First-principles data

With HSE03, we obtain for TiRuRhAl (F-43m) a theoretical band gap of 0.36 eV.
Calculations on Ba₂Ru₇O₁₈(010) (No. 2) with DFT-r2SCAN yield an adsorption energy of CO on a metal or metalloid ion of -1.20 eV.
With DFT (LDA), we obtain for MgGaP (No. 129) a formation energy of -0.33 eV/atom.
Calculations on Al_Ga (site 3 of 4) in InGa₄N₅ (No. 8) (1 in 12) with DFT (LDA) yield a theoretical widest gap near the Fermi level of 1.246 eV and a theoretical gap between filled and empty levels of 1.246 eV. Experiment gives In0.20Ga0.80N (alloy, P63mc) a band gap of 2.4 eV (film, 298 K, n-type, corrected for Fermi energy using interpolated electron mass, resonant Raman scattering).